Cd2TeSe (space group P-4m2), (110) surface
functional: r2SCAN
remark: on (110), C next to Cd, H to Cd and Se
dissociative adsorption barrier of gas-phase CH4 (r2SCAN): 2.261 eV
activation barrier E_a for CH4(ads) dissociation calculated with the r2SCAN functional: 2.34 eV
E_TS for CH4 dissociation in r2SCAN: 2.26 eV

(100)-oriented cubic TlSc3B surface (space group Pm-3m, cubic)
functional: r2SCAN
remark: on the Sc2B side of (100), C next to Sc, H to B and Sc
dissociative adsorption barrier of gas-phase CH4 (r2SCAN): 0.443 eV
r2SCAN dissociative adsorption energy of CH4 (adjacent fragments): -1.19 eV
E_TS for CH4 dissociation in r2SCAN: 0.44 eV